Calculated properties

Compound; Symmetry; Functional; Atomic volume [Å3/atom]
monoclinic Y4SiSe2S; #10; DFT (r2SCAN); 23.7